Simulation summary

DFT-PBEsol gives CsBa2O6At (R-3) a static εr of 12. DFT (LDA) gives rock-salt strontium oxide a static εr of 18. Measurements on SrO (Fm-3m) find a static permittivity of 13.3 (cubic). r2SCAN+U and HSE06 gives BaCo(PO4)2 (R-3, No. 148) a static εr of 12. DFT-PBEsol predicts that ordered Zn0.5Hg0.5O (C2/c, No. 15) (-4.5% biaxial strain parallel to (001), zero out-of-plane strain) (remark: doubtful) has a static εr of 14.